DFT results

Formula	Symmetry	Functional	Result
rhombohedral Nb<sub>3</sub>O<sub>24</sub>P<sub>6</sub>Te	R3	DFT-HSE06	size of the largest magnetic moment inside any niobium atomic sphere 0.49 μB
monoclinic AgKS<sub>3</sub>Zr	P2<sub>1</sub>/m	DFT-r2SCAN	energy above the convex hull 0.0 meV/atom; cohesive energy per atom 4.43 eV atom⁻¹; density ρ 3.89 g/cm3
orthorhombic Bi<sub>2</sub>NiO<sub>8</sub>Ru	Cmmm	r²SCAN+U	B/G ratio 2.02; compressional wave velocity 5.76 km/s; transverse acoustic velocity 3.14 km/s; Debye sound velocity v<sub>D</sub> 3.51 km/s; Debye characteristic temperature 453 K; κ<sub>min</sub> 1.3 W/(m K)
C-type FeO<sub>9</sub>P<sub>3</sub>	-	r²SCAN+U	G-modulus 49 GPa; Young's modulus E 115 GPa